PBEsol, with the gap widened to HSE06's gives spinel cadmium indium sulfide an electronic dielectric constant with a scissor shift to the HSE06 band gap of 6.3 and a static dielectric constant with the band gap corrected to the HSE06 value of 12.8.
PBEsol, with the gap widened to HSE06's predicts that tetragonal Bi2OSe2 in P4/nmm has an electronic dielectric constant with a scissor shift to the HSE06 band gap of 16.5 and a static dielectric constant with the band gap corrected to the HSE06 value of 89.0.